Computed values

Compound	Space group	Theory	Result
Br4I3SV3	Cm, monoclinic	r²SCAN+U+rVV10	hole eff. mass (b direction) 1.4 m₀; effective mass of holes at 2° to the a-axis 2.1 m₀; hole mass 2° off the ab-plane normal 14 m₀
TlTbS2	R-3m	r²SCAN+rVV10	bulk/shear modulus ratio 1.75; longitudinal sound velocity v_L 3.68 km s⁻¹; v_t 2.10 km s⁻¹; v_m 2.33 km s⁻¹; θ_Debye 235 K; lower limit of lattice thermal conductivity 0.50 W m-1 K-1